Computed values

- hexagonal Mn4RhSb4 (P6_3/mmc): DFT (r2SCAN) magnetization M 1.7 μB/atom
- CaGeB2O6 (C2/c): DFT (r2SCAN) magnetization M 0.0 μB/atom
- rhombohedral Ca2HfP2Br2 (R-3m): r2SCAN+rVV10 magnetization M 0.0 μB/atom
- orthorhombic Ca2InSbSe4 (Cmmm): rev-vdW-DF2 magnetization M 0.0 μB/atom
- cubic Rb3Sb (Fm-3m): HSEsol magnetization M 0.0 μB/atom
- Pm2AuZn (P4/mmm): DFT (r2SCAN) (remark: 4f moments left out) magnetization M 0.0 μB/atom
- tetragonal LiBF4 (I4_1/a): r2SCAN0 magnetization M 0.0 μB/atom
- hexagonal Ta3Fe2Si3 (P6_3/mcm): DFT (PBE) magnetization M 0.0 μB/atom